crystal & symmetry & theory & plasma frequency [eV] & rms Fermi velocity [×10⁵ m/s] & resistivity times mean free path [×10⁻¹⁶ Ω m²] & lowest plasma frequency [eV] & highest plasma frequency [eV] & resistivity times mean free path along best axis [×10⁻¹⁶ Ω m²] \\
\hline
Y2NiIn3 & Pmm2 & r²SCAN & 4.06 & 5.13 & 16.4 & 2.57 & 5.60 & 9.00 \\